Q: What does r2SCAN+rVV10 give for NaAcCl4 [I4_1/amd]?
A: The effective mass of holes in the a–b plane is 2.0 mₑ and the effective hole mass along the crystallographic c axis is 0.97 mₑ.

Task: estimate the r²SCAN result for LiBaInO3 [P2_1/m].
Answer: hole band mass in a direction inclined at 3° to [001] 1.9 mₑ, mh* (∥ b) 5.0 mₑ and m* of holes at 3° from the normal to (100) 8.7 mₑ

Task: estimate the r²SCAN result for Rb3Dy2TmO6 [C2/m].
Answer: hole effective mass at 2° from the a axis 1.9 mₑ, mh* (∥ b) 2.0 mₑ and m* of holes at 2° from the normal to (001) 3.5 mₑ

Q: What does r2SCAN+rVV10 give for K3AlTe3 [P21/c]?
A: The hole band mass in a direction inclined at 10° to [001] is 1.2 mₑ, the mh* (∥ b) is 1.7 mₑ and the m* of holes at 10° from the normal to (100) is 6.4 mₑ.

Q: What does r²SCAN give for Ba2SrUO6 [R-3]?
A: The effective mass of holes in the a–b plane is 2.9 mₑ and the effective hole mass along the crystallographic c axis is 2.8 mₑ.

Task: estimate the r2SCAN+rVV10 result for Ca2PbAlF9 [P-1].
Answer: hole mass 2° off [110] 2.0 mₑ and hole mass 2° off [1−10] 19 mₑ

Q: What does r2SCAN+rVV10 give for lecontite (NH4NaSO4·2H2O)?
A: The mh* along a is 22 mₑ, the mh* (∥ b) is 24 mₑ and the effective hole mass along the crystallographic c axis is 37 mₑ.

Task: estimate the r2SCAN+rVV10 result for C16H14N2O10 [P-1].
Answer: hole effective mass at 3° from the a axis 18 mₑ

Q: What does r²SCAN give for Hg2SnF8 [C2/m]?
A: The effective hole mass along the crystallographic c axis is 1.1 mₑ.

Task: estimate the r2SCAN+U result for Sr2NiRhO6 [P21/c].
Answer: m* of holes at 5° from the normal to (001) 1.7 mₑ, hole effective mass at 5° from the a axis 8.4 mₑ and mh* (∥ b) 17 mₑ

Q: What does r2SCAN+rVV10 give for LiBa2LaTe4 [P2/m]?
A: The hole mass 4° off [101] is 0.51 mₑ, the mh* (∥ b) is 1.7 mₑ and the hole mass 3° off [10−1] is 1.9 mₑ.

Task: estimate the r2SCAN+rVV10 result for K3Y2BiS6 [C2/m].
Answer: mh* along a 1.1 mₑ, mh* (∥ b) 1.2 mₑ and out-of-plane hole effective mass (⊥ ab) 26 mₑ

Q: What does r²SCAN give for Ca3ReH7 [P6_3/mmc]?
A: The effective mass of holes in the a–b plane is 21 mₑ and the effective hole mass along the crystallographic c axis is 1.2 mₑ.

Q: What does r2SCAN+U give for LiGa4VO8 [C2/m]?
A: The mh* (∥ b) is 11 mₑ and the effective hole mass along the crystallographic c axis is 40 mₑ.

Q: What does r2SCAN+rVV10 give for C2H6ClN5O4 [P-1]?
A: The hole effective mass at 10° from the a axis is 8.0 mₑ and the m* of holes at 16° from the normal to (001) is 27 mₑ.

Task: estimate the r²SCAN result for Sr2Pt3O8 [R-3m].
Answer: effective mass of holes in the a–b plane 2.6 mₑ and effective hole mass along the crystallographic c axis 1.7 mₑ